DFT results

A neutral vacancy on the O sublattice in CuRbO (space group I4/mmm, tetragonal) (μ_O at the O-rich limit) was studied in r²SCAN, where its E_f (unrelaxed) equals 4.57 eV and its ΔM_net equals 0.0 Bohr magnetons.
Within MS-PBEl, a neutral vacancy on the Ti sublattice (next to 12 Ti) in ZnTi₄ (space group I4/mmm, tetragonal) (25 atoms/cell) is found to have a N(E) within ~0.4 eV of E_F of 1.158 states/eV per atom.
Mn₂₂GeC₆ (space group P1̄, triclinic) was studied in r²SCAN, where its plasma energy ħω_p equals 1.08 eV, its square root of the mean-square Fermi velocity equals 0.89 ×10⁵ m/s, its ρλ equals 40.1 ×10⁻¹⁶ Ω m², its minimum plasma frequency equals 0.90 eV, its max. plasma freq. equals 1.19 eV and its product of resistivity and electron mean free path along the most favourable axis equals 33.4 ×10⁻¹⁶ Ω m².
Al₃ZnSc₂ (space group Pmm2, orthorhombic) was studied in GAM, where its atomic volume equals 17.5 Å³/atom.
AgK₂Sb (space group Cmcm, orthorhombic) was studied in r2SCAN + SOC (remark: The undoped crystal's own electrons and holes change the coefficient by 10 μV/K or more up to 10¹⁸ per cm³ at 900 K, and the second set's often at heavier doping and lower temperature too. Those values hang on the gap, and on giving electrons and holes the same relaxation time. r2SCAN usually makes a gap too narrow. HSE06 gives these bands a gap of 1.67 eV), where its σ_aa/τ at zero doping and T = 900 K equals 0.00091 ×10¹⁸ per Ω m s, its undoped conductivity σ along lattice vector b divided by scattering time τ at 900 K equals 0.00085 ×10¹⁸ per Ω m s and its undoped electrical conductivity over relaxation time along the c axis at 900 K equals 0.0034 ×10¹⁸ per Ω m s.
Bi₂Tl₃AsTe₆ (space group C2/m, monoclinic) was studied in r2SCAN+rVV10, where its number of 6s electrons per thallium atom in filled states equals 1.9, its normalized first moment of the occupied Tl 6s projected density of states about the VBM equals -5.15 eV, its number of 6p electrons per thallium atom in filled states equals 1.2, its normalized first moment of the occupied Tl 6p projected density of states about the VBM equals -4.06 eV, its number of 6s electrons per bismuth atom in filled states equals 2.0 and its normalized first moment of the occupied Bi 6s projected density of states about the VBM equals -10.87 eV.
Within r²SCAN, Cu₄Pt₃ (space group Imm2, orthorhombic) is found to have a real permittivity ε′ at 633 nm of -12 and an imaginary part of the dielectric function at 633 nm of 19.
Within HSE06, GaSiO₃ (space group P3̄1m, trigonal) is found to have a calculated smallest direct band-gap energy E_g,dir of 5.22 eV, a crystal density of 4.21 g/cm3 and a formation energy ΔE_cp relative to the most competing phases of 255 meV per atom.
Substitutional Sn on the Si site in non-crystalline La–Si–O (18.2 at.% La, 18.2 at.% Si and 63.6 at.% O) (arithmetic mean over sites) was studied in HSE06 (remark: this method failed its lab check; a learned potential made the glass), where its ε(0/1-) − E_v equals 3.88 eV, its E_c − ε(0/1-) equals 1.95 eV, its ε(1-/2-) − E_v equals 2.97 eV, its E_c − ε(1-/2-) equals 2.87 eV, its ε(0/2-) − E_v equals 3.42 eV and its E_c − ε(0/2-) equals 2.41 eV.
Within r2SCAN with HSE06 band edges, substitutional Ni on the Sr site in strontium selenite (space group P2₁/m, monoclinic) (growth conditions giving the lowest defect formation energy) is found to have a defect formation enthalpy with the Fermi energy at midgap of 1.57 eV.
IrPS (space group P2₁3, cubic) (600 K) was studied in r²SCAN, where its frequency at 50% cumulative lattice thermal conductivity equals 91 cm-1 and its frequency at 90% cumulative lattice thermal conductivity equals 143 cm-1.
Within r2SCAN+rVV10, In₃Cs₂ (space group I4/mmm, tetragonal) is found to have a shear modulus G of 14 GPa and an E-modulus of 34 GPa.
Within r2SCAN+U, columbite-type nickel niobate(1 1 0) (O-terminated, with O and NiNb beneath) is found to have an unoccupied surface-state position below the conduction band edge of 0.11 eV and a directionally averaged tensile surface stress of -0.6 N/m.
Within r²SCAN, In₂Ag₃Sr (space group P6₃/mmc, hexagonal) is found to have an interband imaginary permittivity ε″ at 3 eV of 9.4 and an interband imaginary permittivity ε″ at 5 eV of 3.9.
Within r²SCAN, beta-FeTiH (space group Pmma, orthorhombic) is found to have a reflectance dip wavelength of 620 nm and a reflectivity at the dip of 45 %.
Mn₁₂Ti (space group P4̄m2, tetragonal) was studied in r²SCAN, where its magnetic moment at the Ti site equals 1.22 Bohr magnetons.
Within r²SCAN, Cu2HfO3 (space group C2) is found to have a heat of formation of -2.07 eV atom⁻¹.
CuAgO₂ (space group Pmmm, orthorhombic) was studied in HSE06 (remark: doubtful: it includes the strain energy of another functional's geometry), where its heat of formation equals -0.17 eV atom⁻¹.
Substitutional Ni on the Sn site in SnNa₂K₃P₃ (space group Cmce, orthorhombic) was studied in r2SCAN+rVV10 with HSE06 band edges, where its emission FWHM at 300 K for hole capture in charge state -1 equals 0.30 eV.
Sn₂Rh₂Sc (space group Pmmn, orthorhombic) was studied in r²SCAN, where its D(E_F) with spin-orbit interaction equals 0.31 per eV per atom.
Bi₄ScY₃O₁₂ (space group Pm, monoclinic) was studied in HSE06, where its calculated minimum direct energy gap equals 3.442 eV.
A Sb self-interstitial in rhombohedral antimony triiodide (space group R3̄, rhombohedral) was studied in r2SCAN+rVV10 with HSE06 band edges (remark: further charges may be stable), where its zero-phonon energy for hole capture at a centre of charge +2 equals 1.59 eV, its structural relaxation energy after a defect of charge +2 captures a hole equals 0.79 eV, its mean phonon energy ħω for hole capture at q = +2 equals 9 meV, its lower bound to the Huang-Rhys S factor for hole capture at a centre in charge state +2 equals 87.1, its classical barrier ΔE_b for non-radiative hole capture in the +2 charge state equals 0.21 eV and its PL peak position for radiative hole capture by the +2 charge state equals 0.81 eV.
Within r²SCAN, Ba2BiO4 (space group I4/mmm) is found to have an interband imaginary permittivity ε″ at 0.5 eV of 0.00, an interband imaginary permittivity ε″ at 0.75 eV of 0.00, an interband imaginary permittivity ε″ at 1 eV of 0.00, an interband imaginary permittivity ε″ at 1.25 eV of 0.00, an interband imaginary permittivity ε″ at 1.5 eV of 0.00 and an interband imaginary permittivity ε″ at 2 eV of 0.00.
orthorhombic calcium metatantalate(1 0 0) (terminated by 2 O, with Ca beneath, from the bulk band edges) was studied in HSE06, where its surface electron affinity (EA) equals 3.27 eV.